Simulation summary

Formula  Symmetry  System  Theory  Remark  Result
tetragonal CuMg<sub>2</sub>AlSe<sub>4</sub>  I-42m  Cu-on-Mg antisite defect  HSE06 hybrid DFT  -  ε(+/0) − E<sub>v</sub> 0.05 eV; E<sub>c</sub> − ε(+/0) 2.67 eV; ε(0/-) − E<sub>v</sub> 0.76 eV; E<sub>c</sub> − ε(0/-) 1.96 eV
orthorhombic SrLu<sub>2</sub>O<sub>4</sub> (strontium lutetium oxide)  Pnma  F incorporated on the O sublattice, on the 4c site with fractional coordinates (0.48, 0.25, 0.28)  HSE06 hybrid DFT  -  ε(+/0) − E<sub>v</sub> 5.27 eV; E<sub>c</sub> − ε(+/0) 0.03 eV
orthorhombic ordered Sb<sub>2</sub>Se<sub>1.5</sub>S<sub>1.5</sub>  Pmc2<sub>1</sub>  -  AMSET (on r2SCAN's bands)  without piezoelectric scattering  electron mobility μ<sub>n</sub> in the solar cell 35.6 cm2/V·s; hole mobility (μ<sub>h</sub>) of the cell's absorber 5.7 cm2/V·s
rhombohedral CuRhO<sub>2</sub>(01-12) deposited on cubic AlAs(110)  -  -  r2SCAN+rVV10 with HSE06 band edges  -  VBO (CuRhO<sub>2</sub> − AlAs) -0.616 eV; CBO (CuRhO<sub>2</sub> − AlAs) -0.305 eV
Ag2CrF6  P42/mnm  -  HSE06 hybrid DFT  -  theoretical energy gap for one spin direction 5.46 eV
Fe3Ni2  C2/m  -  PBEsol+SOC  -  theoretical band-gap energy 0.00 eV
tetragonal SrGa<sub>5</sub>  I4/mmm  -  r2SCAN meta-GGA  -  electronic density of states at the Fermi level N(E<sub>F</sub>) 0.27 per eV per atom
tetragonal Ti<sub>4</sub>Ga<sub>5</sub>Sn  P4/m  119Sn Mössbauer spectrum  r2SCAN meta-GGA  -  chemical isomer shift of tin relative to SnO<sub>2</sub> or CaSnO<sub>3</sub> 1.61 mm/s; quadrupole splitting ΔE<sub>Q</sub> of Sn 1.10 mm/s; V<sub>zz</sub> at the Sn nucleus -13.2 ×10²¹ V/m²; Sn-site field-gradient asymmetry parameter 0.00
orthorhombic LaCuS<sub>2</sub>  Pnma  -  r2SCAN meta-GGA  -  conduction-band effective mass 1.40 m₀
S in the Ag matrix (T = 450 K)  -  -  r2SCAN meta-GGA  -  grain boundary segregation free energy -0.514 eV; segregation energy at the most favorable site -0.754 eV; ΔV per solute atom 1.37 Å³
rhombohedral MgCdHg<sub>2</sub>Se<sub>4</sub>  R3m  R3m ordered phase, 40% dissimilar pairs  GGA-PBEsol  -  cell volume per atom 28.1 Å^3/atom
double perovskite Sr<sub>2</sub>YOsO<sub>6</sub>  -  -  r2SCAN meta-GGA  -  occupation n_4d per Y atom 1.3; occupied Y 4d band centre relative to the VBM -3.96 eV; occupation n_5d per Os atom 5.2; occupied Os 5d band centre relative to the VBM -4.49 eV; occupation n_2p per O atom 5.1; occupied O 2p band centre relative to the VBM -3.49 eV
orthorhombic Tl<sub>2</sub>HgCl<sub>4</sub>  Pbam  -  r2SCAN+rVV10  -  conduction-band effective mass 0.96 m₀
Ga4Al2O9  P-3c1  -  r2SCAN meta-GGA  -  formation energy relative to the convex hull 20 meV atom⁻¹; E<sub>coh</sub> 5.41 eV per atom; D<sub>calc</sub> 5.70 g/cc
triclinic C<sub>16</sub>H<sub>10</sub>BrNO<sub>2</sub>  P-1  -  r2SCAN+rVV10  -  electron density-of-states effective mass 6.8 m₀; conduction band effective density of states N<sub>c</sub> at 300 K 4.5e+20 per cm³; energy separation to the next conduction band 0.12 eV; effective mass of a hole (m*<sub>h</sub>) 11 m₀; valence-band density-of-states effective mass 9.9 m₀; hole effective density of states (Nv) at 300 K 7.8e+20 per cm³
rhombohedral MgHgZn<sub>3</sub>Te<sub>5</sub>  R3m  -  PET-MAD-S 1.6 (machine-learned potential)  -  lowest q = 0 optical phonon frequency ν<sub>opt</sub> (minus sign if imaginary) 23.01 1/cm; direction-averaged lattice contribution to the thermal conductivity at 300 K 3.224 W/m-K; in-plane (⊥ c) lattice thermal conductivity at 300 K 4.029 W/m-K; c-axis phonon thermal conductivity κ<sub>ph</sub> at T = 300 K 1.615 W/m-K; directionally averaged lattice thermal conductivity at 300 K without isotope scattering 3.317 W/m-K
BaNd2S4  Pnma  -  r2SCAN+rVV10  -  occupation n_5p per Ba atom 6.0; occupied Ba 5p band centre relative to the VBM -11.93 eV; occupation n_5d per Nd atom 1.8; occupation n_3p per S atom 4.9; occupied S 3p band centre relative to the VBM -1.63 eV
monoclinic HfIr<sub>2</sub>  C2/m  -  r2SCAN meta-GGA  -  Fermi-level DOS projected onto Hf 5d orbitals (per eV per Hf atom) 0.24; Fermi-level DOS projected onto Ir 5d orbitals (per eV per Ir atom) 0.37
monoclinic Na<sub>2</sub>In<sub>2</sub>SnSe<sub>6</sub>  C2/m  -  HSE06 hybrid DFT  -  theoretical minimum vertical gap between the valence and conduction bands 1.70 eV; theoretical band gap including spin-orbit coupling 1.53 eV; theoretical minimum vertical band gap in the presence of SOC 1.69 eV
cubic NbVWMo  F-43m  -  r2SCAN meta-GGA  -  occupation n_4d per Nb atom 4.4; normalized first moment of the occupied Nb 4d projected density of states about E<sub>F</sub> -2.07 eV; occupation n_3d per V atom 3.9; normalized first moment of the occupied V 3d projected density of states about E<sub>F</sub> -1.34 eV; occupation n_5d per W atom 4.9; normalized first moment of the occupied W 5d projected density of states about E<sub>F</sub> -2.30 eV
tetragonal TlAg<sub>2</sub>GaSe<sub>4</sub>  I-4  -  r2SCAN+rVV10  -  minimum Ga–Se interatomic distance 2.41 Å; minimum Ag–Se interatomic distance 2.62 Å; minimum Tl–Se interatomic distance 2.68 Å
rutile stannic oxide  P4<sub>2</sub>/mnm  C incorporated on the O sublattice  HSE06 hybrid DFT  C_O(+4) may not be converged; the host may rearrange around C_O(+4)  ε(4+/2+) − E<sub>v</sub> 1.46 eV; E<sub>c</sub> − ε(4+/2+) 1.38 eV
orthorhombic LiMnUS<sub>4</sub>  Imma  -  r2SCAN meta-GGA  -  m(Mn) 4.27 Bohr magnetons; m(U) 1.36 Bohr magnetons
tetragonal YTiNbIr<sub>2</sub>  I-4m2  -  HSE03  without LO-TO splitting  ω<sub>max</sub>(Γ) 287 1/cm